trigonal AlSiTe3 (#162)
functional: DD-r2SCANH with spin-orbit coupling
excess of the smallest direct bandgap over the fundamental bandgap at the DD-r2SCANH level: 0.14 eV

tetragonal PdPtCuIn (#119)
functional: r2SCAN
Pd 4d orbital occupancy per atom: 9.4
occupied Pd 4d band center relative to the Fermi level: -3.12 eV
Pt 5d orbital occupancy per atom: 9.1
occupied Pt 5d band center relative to the Fermi level: -3.25 eV
Cu 3d orbital occupancy per atom: 9.8
occupied Cu 3d band center relative to the Fermi level: -2.50 eV

Al3B3As4Sb2 (P3m1), +0.75% biaxial strain in the (0001) plane
functional: PBEsol
remark: without LO-TO splitting
top zone-centre optical mode: 606 1/cm

orthorhombic Li2SbAsS4 (#74)
functional: r2SCAN
energy above the hull (EAH): 93 meV/atom
cohesive energy E_c: 3.20 eV/atom
ρ: 3.67 g/cc
DFT+SOC formation energy: -0.648 eV/atom